NiMnIn2O6 (P21/c), at 300 K; r2SCAN+U; wavenumber below which vibrational modes carry 50% of the heat current 63 1/cm; wavenumber below which vibrational modes carry 90% of the heat current 247 1/cm